Formula	Space group	Case	Theory	Remark	Result	measured
half-Heusler NbCoSb	-	-	PBEsol	-	density 8.84 g/cm³; states at Fermi level 1.39 per eV per atom	density = 8.853 g/cm³ (half-Heusler, polycrystal, from lattice constant, hot pressed at 1000 C, X-ray density)
TaMoSe4	Cm	sheet, 1 layer	r2SCAN+rVV10	-	cleavage energy 0.40 J/m2	-
ScTe	Fm-3m	-	r²SCAN	-	density 5.62 g/cm³; cohesive energy 4.41 eV/atom; states at Fermi level 0.749 per eV per atom	ScTe (hexagonal, P63/mmc): density = 5.65 g/cm³ (298 K)
Mo5Si3	P63/mcm	-	r²SCAN	-	magnetic moment 0.00 μB/atom	-
A15 Mo3Si	-	-	PBEsol	without LO-TO splitting	highest zone-center phonon 339 cm-1	-
trigonal LiSrGaH6	P-31c	-	HSE06	-	computed band gap 2.44 eV	-
orthorhombic Cs2Te3	Cmc21	-	r²SCAN	-	volume 47.0 Å³/atom	-
orthorhombic Sc5Pt2In4	Pbam	-	r²SCAN	-	density 7.79 g/cm³; energy above competing phases -12 meV/atom; cohesive energy 4.64 eV/atom; states at Fermi level 0.47 per eV per atom	-
tetragonal Sr2ScPaO6	I4/m	-	r²SCAN	-	volume 14.6 Å³/atom	-
hexagonal TaNbN2	P-6m2	-	PBEsol	doubtful	density of states within about 0.2 eV of the Fermi level 0.077 states/eV per atom	-
rhombohedral Li4Mg3O5	R-3m	-	r²SCAN	-	volume 8.5 Å³/atom	-
orthorhombic CsSnIBr2	Pmc21	-	r2SCAN+rVV10	-	formation energy -1.25 eV/atom	-
NdYSbTe3	Pm	-	r2SCAN+rVV10	-	formation energy -1.41 eV/atom	-
W2CSi	P-6m2	-	PET-MAD-S 1.6 (machine-learned potential)	-	formation energy -0.08 eV/atom	-
orthorhombic MgV2O5	Cmcm	-	r2SCAN+U	-	density 3.39 g/cm³; energy above competing phases 18 meV/atom	-
hexagonal Be	P63/mmc	under 5 GPa pressure	PBEsol	-	lowest optical phonon at the zone centre (negative if imaginary) 483.9 cm⁻¹; resistivity from phonons at 300 K (along c) 3.782 μΩ cm; electron-phonon coupling constant λ 0.158; electrons' mean free path at 300 K 69.79 nm	Be (P63/mmc) at ambient pressure: resistivity = 3.58 μΩ cm (single crystal, along c, at normal temperature), electron–phonon coupling constant = 0.23 (by McMillan's formula, from Tc and Debye temperature, mu* = 0.1)
tetragonal LuNiZnIn4	P4/mmm	-	PBEsol	-	resistivity at 300 K 12.3 μΩ cm	-
tetragonal AlZrTe	I4/mmm	-	r2SCAN+rVV10	-	magnetic moment 0.00 μB/atom	-
KLiAl2Sb2	P-6m2	-	r2SCAN+rVV10	-	density-of-states mass of the electrons 0.70 mₑ; electron mass in the lightest direction 0.37 mₑ; electron mass in the heaviest direction 0.67 mₑ; electrons' distance to the next band at their edge 1.34 eV; density-of-states mass of the holes 1.46 mₑ; hole mass in the lightest direction 0.14 mₑ	-
cubic BaF2	Fm-3m	+1.2% uniaxial strain along [001]	PBEsol	-	density 4.952 g/cm³; mean distance to the nearest neighbour 2.673 Å; shortest distance from F to its first shell of neighbours 2.673 Å; longest distance from F to its first shell of neighbours 2.673 Å; mean transverse strain -0.383 %	BaF2 (Fm-3m): density = 4.89 g/cm³ (undoped)
monoclinic KSb2	C2/m	-	r2SCAN+rVV10	-	density 4.46 g/cm³; energy above competing phases -11 meV/atom; cohesive energy 2.56 eV/atom	-
tetragonal HgCd3Te4	I-42m	-	r²SCAN	-	formation energy -0.34 eV/atom	-
Hf3TaC4	Pm-3m	-	PBEsol	-	resistivity at 300 K 13.6 μΩ cm	-
rhombohedral ScTiC2	R-3m	-	PBE	-	magnetic moment 0.00 μB/atom	-